First-principles data

When the (100) surface of CoNi8 in I4/mmm (ending in 3 Ni over CoNi2) is calculated with r2SCAN meta-GGA, the magnetic moment within the atomic spheres of the uppermost Ni atoms is 0.95 μB and the magnetic moment within the atomic spheres of the uppermost Co atoms is 2.09 μB. We ran HSE06 hybrid DFT on SrLaSi4N7 in P63mc and found that its calculated lowest direct bandgap is 3.81 eV and its calculated band-gap energy (incl. SOC) is 3.66 eV. We ran r²SCAN with the coupling to phonons on ScZrMoTc3 in R3m (spin-orbit: if heavy) and found that its Sommerfeld coefficient γ (r2SCAN, SOC-corrected where applicable) is 23.10 mJ/(mol K²). When Cu2CdSiTeSe3 in Cm (for T = 300 K) is calculated with r2SCAN meta-GGA, the third-order anharmonic force in classically sampled thermal configurations as a percent of the harmonic force is 21, the % of heat-carrying phonon scattering from 4ph processes is 15 and the Wigner coherence term as a percentage of total κL is 3.